Simulation summary

r²SCAN gives TiNb2Ge2 (P4/mbm) a plasma frequency ωp of 2.25 eV, an rms electron group velocity at EF of 3.42 ×10⁵ m/s, an interconnect figure of merit ρλ of 35.4 ×10⁻¹⁶ Ω m², a min. plasma freq. of 2.11 eV, a maximum Drude plasma frequency of 2.52 eV and a ρλ product along the best axis of 28.3 ×10⁻¹⁶ Ω m².